We ran r2SCAN meta-GGA on BaRu4B4 in P42/n and found that its distance to the convex hull is 74 meV/atom, its cohesive energy is 6.06 eV/atom, its density of states at the Fermi level is 0.73 per eV per atom, its bare electronic specific heat coefficient γ is 15.48 mJ/(mol K²) and its crystallographic density D_x is 8.25 g/cm3.
When WCoNi2 in I4/mmm is calculated with PBEsol+DMFT, the Sommerfeld coefficient is 7.412 mJ/(mol K²).
We ran r2SCAN meta-GGA on Pd4Cu5Sb in P-1 and found that its distance to the convex hull is 44 meV/atom, its cohesive energy is 4.02 eV/atom, its density of states at the Fermi level is 0.28 per eV per atom, its bare electronic specific heat coefficient γ is 6.7 mJ/(mol K²), its crystallographic density D_x is 10.37 g/cm3 and its ΔH_f (incl. SOC) is -0.171 eV/atom.
We ran PBEsol+DMFT on Nb3CoSb in P21/m and found that its Sommerfeld coefficient is 11.825 mJ/(mol K²).
When Sr2ZrNbO6 in Fm-3m is calculated with r2SCAN meta-GGA, the distance to the convex hull is 49 meV/atom, the cohesive energy is 6.57 eV/atom, the density of states at the Fermi level is 0.22 per eV per atom, the bare electronic specific heat coefficient γ is 5.2 mJ/(mol K²) and the crystallographic density D_x is 5.52 g/cm3.
When Ba2Pd4AuBi3 in P-4m2 is calculated with r²SCAN+rVV10, the distance to the convex hull is 28 meV/atom, the cohesive energy is 4.01 eV/atom, the density of states at the Fermi level is 0.48 per eV per atom, the bare electronic specific heat coefficient γ is 11.2 mJ/(mol K²), the crystallographic density D_x is 10.12 g/cm3 and the ΔH_f (incl. SOC) is -0.614 eV/atom.
When PtCu4Au3 in I4/mmm is calculated with r2SCAN meta-GGA, the distance to the convex hull is 0.0 meV/atom, the cohesive energy is 4.04 eV/atom, the density of states at the Fermi level is 0.26 per eV per atom, the bare electronic specific heat coefficient γ is 4.88 mJ/(mol K²), the crystallographic density D_x is 15.19 g/cm3 and the ΔH_f (incl. SOC) is -0.105 eV/atom.
When W2NiP3 in C2/m is calculated with PBEsol+DMFT, the Sommerfeld coefficient is 5.904 mJ/(mol K²).
We ran r2SCAN meta-GGA on Ca4NiAu in C2/c and found that its distance to the convex hull is 64 meV/atom, its cohesive energy is 3.05 eV/atom, its density of states at the Fermi level is 0.56 per eV per atom, its bare electronic specific heat coefficient γ is 7.86 mJ/(mol K²), its crystallographic density D_x is 4.04 g/cm3 and its ΔH_f (incl. SOC) is -0.320 eV/atom.
We ran r2SCAN meta-GGA on ScHf3Ni2 in Pmc2_1 and found that its distance to the convex hull is 5 meV/atom, its cohesive energy is 5.75 eV/atom, its density of states at the Fermi level is 0.50 per eV per atom, its bare electronic specific heat coefficient γ is 7.02 mJ/(mol K²), its crystallographic density D_x is 10.59 g/cm3 and its ΔH_f (incl. SOC) is -0.351 eV/atom.
We ran r2SCAN meta-GGA on Y2RuGa8 in P4/mmm and found that its distance to the convex hull is 45 meV/atom, its cohesive energy is 3.91 eV/atom, its density of states at the Fermi level is 0.27 per eV per atom, its bare electronic specific heat coefficient γ is 7.0 mJ/(mol K²) and its crystallographic density D_x is 6.86 g/cm3.
We ran r²SCAN+U on nickel(III) sulfate (Ni2(SO4)3) in C2/c and found that its distance to the convex hull is 127 meV/atom, its density of states at the Fermi level is 0.27 per eV per atom, its bare electronic specific heat coefficient γ is 11.1 mJ/(mol K²) and its crystallographic density D_x is 3.35 g/cm3.
We ran r²SCAN+rVV10 on PaHSeBr in R3m and found that its distance to the convex hull is 4 meV/atom, its cohesive energy is 4.68 eV/atom, its density of states at the Fermi level is 0.44 per eV per atom, its bare electronic specific heat coefficient γ is 4.16 mJ/(mol K²), its crystallographic density D_x is 7.15 g/cm3 and its ΔH_f (incl. SOC) is -1.334 eV/atom.
When C4H14F5N2Sc in Ibam is calculated with r²SCAN+rVV10, the C_v(50 K) is 57 J/(mol K), the C_v(100 K) is 127 J/(mol K), the C_v(200 K) is 211 J/(mol K), the C_v(298 K) is 263 J/(mol K), the C_v(600 K) is 393 J/(mol K) and the C_v(1000 K) is 491 J/(mol K).
We ran r2SCAN meta-GGA on Ba6Ag16N in Im-3m and found that its distance to the convex hull is 16 meV/atom, its cohesive energy is 2.98 eV/atom, its density of states at the Fermi level is 0.29 per eV per atom, its bare electronic specific heat coefficient γ is 15.9 mJ/(mol K²) and its crystallographic density D_x is 7.76 g/cm3.
When MoSi2-type Ti2Pd is calculated with PBEsol+DMFT, the Sommerfeld coefficient is 5.148 mJ/(mol K²).